With r2SCAN+rVV10, we obtain for Rb8Bi2Se [Immm] a mean Rb Bader volume of 33.6 Å³, a mean Bi Bader volume of 76.3 Å³ and a mean Se Bader volume of 58.8 Å³.

Calculations on Co2MnIn [#123] with r2SCAN yield a mean Co Bader volume of 13.3 Å³, a mean Mn Bader volume of 11.3 Å³ and a mean In Bader volume of 16.0 Å³.

Calculations on YMgIr2Ga2 [#164] with r2SCAN yield a mean Y Bader volume of 15.5 Å³, a mean Mg Bader volume of 5.2 Å³, a mean Ir Bader volume of 26.9 Å³ and a mean Ga Bader volume of 15.6 Å³.

With r2SCAN, we obtain for AgPd3F9 [C2/c] a mean Ag Bader volume of 24.7 Å³, a mean Pd Bader volume of 14.0 Å³ and a mean F Bader volume of 14.2 Å³.

Calculations on Co5Pt4 [I4/mmm] with r2SCAN yield a mean Co Bader volume of 10.1 Å³ and a mean Pt Bader volume of 16.7 Å³.

Calculations on Mg3AgZn8 [#160] with r2SCAN yield a mean Mg Bader volume of 6.4 Å³, a mean Ag Bader volume of 21.4 Å³ and a mean Zn Bader volume of 18.5 Å³.

With r2SCAN, we obtain for rock-salt lithium bromide a mean Li Bader volume of 3.9 Å³ and a mean Br Bader volume of 37.2 Å³.

With r2SCAN, we obtain for Co3Sn7 [#229] a mean Co Bader volume of 14.5 Å³ and a mean Sn Bader volume of 21.3 Å³.

Calculations on SnAs3Te6 [P21/m] with r2SCAN+rVV10 yield a mean Sn Bader volume of 22.0 Å³, a mean As Bader volume of 22.3 Å³ and a mean Te Bader volume of 36.3 Å³.

With r2SCAN, we obtain for BiU2N2 [#139] a mean Bi Bader volume of 35.4 Å³, a mean U Bader volume of 19.1 Å³ and a mean N Bader volume of 12.0 Å³.

With r2SCAN+U, we obtain for K2PuF7 [C2/c] a mean K Bader volume of 19.0 Å³, a mean Pu Bader volume of 13.0 Å³ and a mean F Bader volume of 14.0 Å³.

With r2SCAN, we obtain for LiAcNH [#129] a mean Li Bader volume of 3.4 Å³, a mean Ac Bader volume of 23.6 Å³, a mean N Bader volume of 17.7 Å³ and a mean H Bader volume of 12.9 Å³.

Calculations on Ti2Ta4V [#2] with r2SCAN yield a mean Ti Bader volume of 12.3 Å³, a mean Ta Bader volume of 20.5 Å³ and a mean V Bader volume of 14.4 Å³.

With r2SCAN+rVV10, we obtain for Cs6Po2Se [#71] a mean Cs Bader volume of 43.6 Å³, a mean Po Bader volume of 71.3 Å³ and a mean Se Bader volume of 53.1 Å³.

With r2SCAN, we obtain for Ca2Mn7P4 [#31] a mean Ca Bader volume of 13.1 Å³, a mean Mn Bader volume of 13.4 Å³ and a mean P Bader volume of 21.7 Å³.

Calculations on Li2LaGdF8 [I-4] with r2SCAN yield a mean Li Bader volume of 3.1 Å³, a mean La Bader volume of 17.4 Å³, a mean Gd Bader volume of 13.6 Å³ and a mean F Bader volume of 14.9 Å³.